Calculated properties

Li4CoFe3O8 in R-3m / r²SCAN / magnetic moment per formula unit: 0.00 μB
Y2Pt2Te5 in R-3 / r2SCAN+rVV10 / net moment: 0.00 μB/formula unit
AgMnTe2 in Cm / rMS-RPBEl / total magnetic moment per formula unit: 0.00 μB
La2FeIr4Sn3 in P-4m2 / optB86b-vdW (remark: another spin order may be lower) / total moment μ_tot: 2.59 μB per formula unit
UHf2ZrN4 in R-3m / r²SCAN (remark: the magnetic order is undecided) / total magnetic moment: 2.06 μB per formula unit
Ni2MnTeO6 in R3 / r²SCAN / total moment μ_tot: 0.00 μB per formula unit
CrVO4-type InPO4 in Cmcm / r²SCAN / total spin moment: 0.00 μB per formula unit
Fe5Si in Cmmm / PBEsol / magnetic moment: 8.73 μB per formula unit
C8H32B6CrO2 in P21/c / rVV10 (remark: not the ground state; doubtful: a reported test of magnetic order or of stability may not show what is said of it) / net moment per formula unit: 2.00 μB
FeAlF5 in Immm / PBEsol (remark: other calculations of this phase find no net moment) / magnetic moment: 4.00 μB per formula unit
Pt3AuPb4 in P-3m1 / r²SCAN / total spin moment: 0.00 μB per formula unit
RbSc3Hf2N6 in P-3m1 / r²SCAN / magnetic moment: 0.00 μB per formula unit
MnThBr6 in R3 / r²SCAN (remark: the magnetic order is undecided) / magnetic moment: 0.00 μB/formula unit
ScNi4Zn in F-43m / r²SCAN / total magnetic moment: 0.00 μB per formula unit
MnCo3Ga12 in Amm2 / r²SCAN / total spin moment: 1.94 μB per formula unit
BiSiS3 in R-3 / rev-vdW-DF2 / total magnetic moment: 0.00 μB per formula unit
CsFePdF6 in Imma / r²SCAN / net magnetic moment: 3.00 μB/formula unit
WReS3Se in P3m1 / LDA / net magnetic moment: 0.01 μB/formula unit
MoRu5Al7 in P4/nmm / r²SCAN / total spin moment: 0.00 μB per formula unit
AgSc2O2(PO4) in P2/m / r2SCAN+rVV10 / magnetic moment: 0.00 μB/formula unit
Sc4CO3 in Pm-3m / r²SCAN / total moment μ_tot: 0.00 μB per formula unit
Nd2PdPb in Pmn21 / r²SCAN (remark: 4f moments left out; the magnetic order is undecided) / total spin moment: 0.4 μB/formula unit
Zn4Al2O7 in P63/mmc / r²SCAN / magnetic moment: 0.00 μB per formula unit
ScTc in Pmma / r²SCAN / total moment μ_tot: 0.00 μB per formula unit